Computed values

SmBi2O4Cl (P4/mmm), temp. 300 K by r2SCAN → median speed (heat carriers along the worst direction) 1.0 km/s, median lifetime (heat carriers along the worst direction) 25 ps
WMoTe2Se2 (P-6m2), temp. 600 K by r²SCAN+rVV10 → median speed (heat carriers along the best direction) 2.1 km/s, median lifetime (heat carriers along the best direction) 18 ps
In2MoSbO8 (Cmmm), temp. 600 K by r²SCAN+U → median speed (heat carriers along the worst direction) 2.8 km/s, median lifetime (heat carriers along the worst direction) 5.5 ps
LaAu2(SO4)4 (C2/m), temp. 300 K by r2SCAN → median speed (heat carriers along the best direction) 1.6 km/s, median lifetime (heat carriers along the best direction) 6.2 ps
CsBiO2 (C2/c), at 300 K by r2SCAN → median speed (heat carriers along the worst direction) 0.86 km/s, median lifetime (heat carriers along the worst direction) 9.0 ps
SrAuF6 (P-1), at 300 K by r2SCAN → median speed (heat carriers along the worst direction) 1.1 km/s, median lifetime (heat carriers along the worst direction) 2.1 ps
Ag3BiCd2O6 (C2/m), at 300 K by r2SCAN → median speed (heat carriers along the best direction) 3.2 km/s, median lifetime (heat carriers along the best direction) 47 ps
Sr2Bi2O2Te3 (C2/m), temp. 300 K by r²SCAN+rVV10 → median speed (heat carriers along the best direction) 1.2 km/s, median lifetime (heat carriers along the best direction) 6.8 ps
tin selenide SnSe2 (R-3m), temp. 600 K by r²SCAN+rVV10 → median speed (heat carriers along the worst direction) 1.4 km/s, median lifetime (heat carriers along the worst direction) 43 ps
lithium beryllium arsenide LiBeAs (P4/nmm), temp. 300 K by r2SCAN → median speed (heat carriers along the worst direction) 2.6 km/s, median lifetime (heat carriers along the worst direction) 20 ps
SiSe (Cmc21), temp. 300 K by r²SCAN+rVV10 → median speed (heat carriers along the worst direction) 1.4 km/s, median lifetime (heat carriers along the worst direction) 51 ps
CeSe2Br2 (C2/m), at 300 K by r²SCAN+rVV10 → median speed (heat carriers along the worst direction) 0.87 km/s, median lifetime (heat carriers along the worst direction) 19 ps
barium copper hafnium sulfide Ba2Cu2HfS5 (C2/m), temp. 300 K by r2SCAN → median speed (heat carriers along the best direction) 1.6 km/s, median lifetime (heat carriers along the best direction) 6.5 ps
Sc4SeS5 (C2/m), temp. 300 K by r2SCAN → median speed (heat carriers along the best direction) 2.2 km/s, median lifetime (heat carriers along the best direction) 7.8 ps
ZrS3 (P21/m), at 300 K by r²SCAN+rVV10 → median speed (heat carriers along the worst direction) 1.8 km/s, median lifetime (heat carriers along the worst direction) 57 ps
cesium samarium cadmium selenide CsSmCdSe3 (Cmcm), temp. 300 K by r²SCAN+rVV10 → median speed (heat carriers along the best direction) 1.2 km/s, median lifetime (heat carriers along the best direction) 8.9 ps
magnesium mercury sulfide Mg4HgS5 (R3m), temp. 300 K by r2SCAN → median speed (heat carriers along the worst direction) 1.4 km/s, median lifetime (heat carriers along the worst direction) 40 ps
calcium zinc bismuth arsenide Ca2ZnBiAs (P21/m), temp. 300 K by r²SCAN+rVV10 → median speed (heat carriers along the best direction) 1.6 km/s, median lifetime (heat carriers along the best direction) 12 ps
InSiS3 (P-31m), temp. 300 K by r²SCAN+rVV10 → median speed (heat carriers along the best direction) 2.9 km/s, median lifetime (heat carriers along the best direction) 23 ps
K2Mg(CO3)2 (R-3m), at 300 K by r2SCAN → median speed (heat carriers) 3.0 km/s
potassium neptunium nitride KNpN2 (C2/m), temp. 300 K by r2SCAN → median speed (heat carriers along the best direction) 2.3 km/s, median lifetime (heat carriers along the best direction) 8.5 ps
KTe3O6F (R-3), temp. 300 K by r2SCAN → median speed (heat carriers along the worst direction) 1.2 km/s, median lifetime (heat carriers along the worst direction) 6.5 ps
Ba2YInS5 (Cmc21), at 300 K by r²SCAN+rVV10 → median speed (heat carriers along the worst direction) 1.5 km/s, median lifetime (heat carriers along the worst direction) 17 ps
Pr3WO6Cl3 (P63/m), temp. 600 K by r2SCAN → median speed (heat carriers along the best direction) 2.1 km/s, median lifetime (heat carriers along the best direction) 2.7 ps
β-ZrNBr, temp. 600 K by r²SCAN+rVV10 → median speed (heat carriers along the worst direction) 1.6 km/s, median lifetime (heat carriers along the worst direction) 37 ps
strontium aluminum selenide SrAl2Se4 (Cccm), temp. 300 K by r²SCAN+rVV10 → median speed (heat carriers along the worst direction) 1.5 km/s, median lifetime (heat carriers along the worst direction) 12 ps
MgAsS3 (C2/m), temp. 600 K by r²SCAN+rVV10 → median speed (heat carriers along the worst direction) 1.8 km/s, median lifetime (heat carriers along the worst direction) 24 ps
gold sulfide AuS (C2/m), temp. 300 K by r²SCAN+rVV10 → median speed (heat carriers along the worst direction) 0.67 km/s, median lifetime (heat carriers along the worst direction) 42 ps
La2CuZnAs2O2 (P-4m2), temp. 600 K by r2SCAN → median speed (heat carriers along the worst direction) 1.7 km/s, median lifetime (heat carriers along the worst direction) 12 ps
Tb2Te4O11 (C2/c), at 600 K by r2SCAN → median speed (heat carriers along the best direction) 2.0 km/s, median lifetime (heat carriers along the best direction) 4.8 ps
alpha-PtO2 (P-3m1), at 300 K by r²SCAN+rVV10 → median speed (heat carriers along the worst direction) 0.87 km/s, median lifetime (heat carriers along the worst direction) 64 ps
PbB5O7F3 (Cmc21), temp. 300 K by r2SCAN → median speed (heat carriers along the best direction) 1.9 km/s